Simulation summary

At the DFT-r2SCAN level, β-PbO2 in P42/mnm shows a volume of the conventional unit cell (6 atoms) of 84.60 Å³ and a volume per atom of 14.10 Å³.

At the DFT-r2SCAN level, Rb4CoO2F3 in Cmmm, No. 65 shows a volume of the conventional unit cell (40 atoms) of 957.2 Å³.

According to r2SCAN+rVV10, Ti2O3(CNO)2 in P-1 has a volume of the conventional unit cell (Z = 1) of 143.8 Å³.

According to N12, Ta5W4Ru in P4/mmm, No. 123 has a volume of the conventional unit cell (Z = 1) of 163.6 Å³.

According to SevenNet-l3i5 (machine-learned potential), HfSnO4 in P-4m2, No. 115 has a volume of the conventional unit cell of 70.10 Å³, a number of atoms in the cell of 6 and a volume per atom of 11.68 Å³.

According to DFT-PBEsol, Cs2La2Bi2S in I4/mmm, No. 139 has a volume of the conventional unit cell (14 atoms) of 591.2 Å³.

According to r2SCAN+rVV10, Cs2Ba3Bi4 in P2_1/c, No. 14 has a volume of the conventional unit cell (Z = 2) of 809.1 Å³.

At the MACE-MPA-0 (machine-learned potential) level, YMn6SnGe5 in P-6m2, No. 187 shows a volume of the conventional unit cell of 198.3 Å³ and a number of atoms in the cell of 13.

At the DFT-PBEsol level, Be2Mg2SeTe3 in R3m shows a volume of the conventional unit cell (hexagonal axes) of 616.7 Å³ and a number of formula units Z of 3.

At the PET-MAD-S 1.6 (machine-learned potential) level, Sc2InAl2N5 in C2/m, No. 12 shows a volume of the conventional unit cell (20 atoms) of 207.4 Å³.

At the CHGNet 0.3.0 (machine-learned potential) level, BaCaF4 in R-3m, No. 166 shows a volume of the conventional unit cell (hexagonal axes) of 310.7 Å³ and a number of atoms in the cell of 18.

According to DFT-r2SCAN, Fe7Mn in Im-3m, No. 229 has a volume of the conventional unit cell of 194.1 Å³ and a number of atoms in the cell of 16.

According to optB88-vdW, ScAg2 in I4/mmm has a volume of the conventional unit cell of 112.6 Å³ and a number of atoms in the cell of 6.

At the MACE-MPA-0 (machine-learned potential) level, MnCu2Zn in P4/mmm (remark: doubtful: it relaxed to a cell whose proportions differ from the given one's by over 8%) shows a volume of the conventional unit cell of 52.60 Å³ and a number of formula units Z of 1.

At the r2SCAN+rVV10 level, CsGd2CuTeS3 in Cmcm shows a volume of the conventional unit cell of 852.5 Å³ and a number of atoms in the cell of 32.

At the r2SCAN+rVV10 level, CsC5 in C2/m shows a volume of the conventional unit cell of 315.6 Å³ and a number of formula units Z of 4.

At the MACE-MPA-0 (machine-learned potential) level, KYS2 in R-3m shows a volume of the conventional unit cell (hexagonal axes, Z = 3) of 315.7 Å³.

According to PET-OMAD-S (machine-learned potential), HgZnSSe in P3m1, No. 156 has a volume of the conventional unit cell of 94.70 Å³, a number of formula units Z of 1 and a volume per atom of 23.68 Å³.

At the DFT-r2SCAN level, CaMgGe in P4/nmm, No. 129 shows a volume of the conventional unit cell of 141.1 Å³ and a number of atoms in the cell of 6.

According to DFT-PBEsol, Cs2HfF4Br2 in C2/m, No. 12 has a volume of the conventional unit cell (18 atoms) of 494.8 Å³ and a volume per atom of 27.49 Å³.

According to PET-OMat-S (machine-learned potential), Sc3Co2Ga in P4/mmm, No. 123 has a volume of the conventional unit cell of 99.32 Å³, a number of formula units Z of 1 and a volume per atom of 16.55 Å³.

At the DFT-PBE level, KBiO2 in C2/c, No. 15 shows a volume of the conventional unit cell of 325.6 Å³ and a number of formula units Z of 4.

According to TM, Hf3VP4 in P3m1, No. 156 has a volume of the conventional unit cell of 132.9 Å³ and a number of atoms in the cell of 8.

According to DFT-r2SCAN, FrBi(SeO4)2 in R-3, No. 148 has a volume of the conventional unit cell (hexagonal axes) of 689.0 Å³, a number of formula units Z of 3 and a volume per atom of 19.14 Å³.